Compound & Theory & Result \\
\hline
orthorhombic Pd$_3$Te$_2$(021)/hexagonal AuSn(10-10) interface & r2SCAN+rVV10 & shortest interatomic distance across the interface 2.58 angstrom; work function difference (Pd$_3$Te$_2$ minus AuSn) 0.433 eV \\
tetragonal TaAs(001)/orthorhombic Si$_2$CN$_4$(100) interface & r2SCAN+rVV10 & shortest interatomic distance across the interface 2.07 angstrom \\
cubic Cu$_3$TaS$_4$(100)/tetragonal Cu$_2$ZnSnS$_4$(001) interface & r2SCAN+rVV10 & shortest interatomic distance across the interface 2.26 angstrom \\
cubic PtAl(100)/orthorhombic Ta$_3$I$_7$(001) interface & r2SCAN+rVV10 & shortest interatomic distance across the interface 2.81 angstrom; interface dipole potential step ΔV -0.13 eV \\
hexagonal RhTe(10-10)/tetragonal MgSiAs$_2$(101) interface & r2SCAN+rVV10 & shortest interatomic distance across the interface 2.50 angstrom; interface dipole potential step ΔV 0.52 eV \\
hexagonal PdTe(10-10)/orthorhombic BaTiO$_3$(010) interface & r2SCAN+rVV10 & shortest interatomic distance across the interface 3.07 angstrom; interface dipole potential step ΔV -0.41 eV \\
cubic YNi$_2$(111)/hexagonal BaAgSb(0001) interface & r2SCAN+rVV10 & shortest interatomic distance across the interface 2.58 angstrom; interface dipole potential step ΔV 2.41 eV \\
trigonal GeO$_2$(10-10)/orthorhombic PdF$_4$(100) interface & r2SCAN+rVV10 & shortest interatomic distance across the interface 1.70 angstrom \\
P213 CoSi(110) on P4/nmm BaZrN2(001), fit 2 & r2SCAN+rVV10 & shortest interatomic distance across the interface 1.78 angstrom; interface dipole potential step ΔV 4.08 eV \\
cubic NiSi$_2$(111)/cubic Xe(111) interface & r2SCAN+rVV10 & shortest interatomic distance across the interface 3.82 angstrom; interface dipole potential step ΔV 0.220 eV \\
Fm-3m Li2Se(110) on Ia-3d Y3Al5O12(110) & r2SCAN+rVV10 & shortest interatomic distance across the interface 1.83 angstrom \\
hexagonal Cr$_2$AlC(0001)/cubic AlSb(111)B interface, coincidence cell 2 & r2SCAN+rVV10 & shortest interatomic distance across the interface 2.49 angstrom; interface dipole potential step ΔV -0.488 eV \\
tetragonal Ta$_5$Si$_3$(110)/rhombohedral RbLaSe$_2$(10-11) interface & r2SCAN+rVV10 & shortest interatomic distance across the interface 2.63 angstrom; interface dipole potential step ΔV 2.00 eV \\
hexagonal NbN(10-10)/rhombohedral In$_6$WO$_{12}$(11-20) interface & r2SCAN+rVV10 & shortest interatomic distance across the interface 1.91 angstrom; interface dipole potential step ΔV 1.66 eV \\
C2/m Ni3Sn4(20-1) on I41/amd HfSiO4(100) & r2SCAN+rVV10 & shortest interatomic distance across the interface 1.99 angstrom; interface dipole potential step ΔV -0.05 eV \\
W(110) (Pm-3n)/cubic MgTe$_2$(110) interface, coincidence cell 2 & r2SCAN+rVV10 & shortest interatomic distance across the interface 2.71 angstrom; interface dipole potential step ΔV -0.388 eV \\